r²SCAN gives Co2Pt9Zn (P4/mmm, #123) a formation energy from the elements of -0.2 eV/atom.